Q: What does r²SCAN+rVV10 give for Sr-terminated SrZrO3(101) (orthorhombic perovskite structure) with a Ru(0001) overlayer (remark: this method failed a lab check: a work of adhesion's change between two substrates)?
A: The interfacial cleavage energy is 1.04 J m-2, the work of adhesion (capped at twice the metal surface energy) is 1.04 J m-2 and the contact angle is 133 degrees.